formula & symmetry & functional & formation energy [eV per atom] \\
\hline
ZrGe (zirconium monogermanide) & Pm$\bar{3}$m, #221 & r²SCAN & -0.40 \\
Pd$_{2}$CaB & P6$_{2}$22, #180 & r²SCAN & -0.57 \\